Computed values

r2SCAN run on monoclinic W2CuP3 in C2/m finished: density of states at the Fermi level with spin-orbit coupling = 0.34 per eV per atom, SOC-corrected cohesive energy = 5.15 eV/atom